Simulation summary

AuRhCl4 (C2/c) by r2SCAN+rVV10 → electron effective mass parallel to the layers 4.7 m_e, electron density-of-states effective mass 9.3 m_e, NC (300 K) 7.1e+20 cm^-3, energy separation to the next conduction band 0.00 eV, hole effective mass 6.0 m_e, in-plane mh* 4.3 m_e
SnSeS (C2/m) by r2SCAN+rVV10 → electron effective mass parallel to the layers 0.32 m_e, electron density-of-states effective mass 0.50 m_e, NC (300 K) 8.8e+18 cm^-3, energy separation to the next conduction band 0.65 eV, hole effective mass 0.63 m_e, in-plane mh* 0.46 m_e
LiCuCl4 (P21/c) by r2SCAN+rVV10 → electron effective mass parallel to the layers 2.0 m_e, electron density-of-states effective mass 2.1 m_e, NC (300 K) 7.8e+19 cm^-3, energy separation to the next conduction band 0.31 eV, hole effective mass 3.8 m_e, in-plane mh* 4.9 m_e
Au₄BrCl₃ (Cmm2, No. 35) by r2SCAN+rVV10 → electron effective mass parallel to the layers 0.90 m_e, electron density-of-states effective mass 1.4 m_e, NC (300 K) 4.1e+19 cm^-3, energy separation to the next conduction band 0.40 eV, hole effective mass 0.80 m_e, in-plane mh* 0.55 m_e
LuICl₂ (C2/m, No. 12) by r2SCAN+rVV10 → electron effective mass parallel to the layers 0.84 m_e, electron density-of-states effective mass 0.94 m_e, NC (300 K) 2.3e+19 cm^-3, energy separation to the next conduction band 0.37 eV, hole effective mass 6.9 m_e, in-plane mh* 14 m_e
zinc protactinium chloride ZnPaCl₆ (C2/m, No. 12) by r2SCAN+rVV10 → electron effective mass parallel to the layers 2.8 m_e, electron density-of-states effective mass 3.7 m_e, NC (300 K) 1.8e+20 cm^-3, energy distance to the next-lowest conduction band with the same spin orientation 0.07 eV, exchange splitting between the conduction band minima of the two spin channels 0.50 eV, density of states effective mass of holes 22 m_e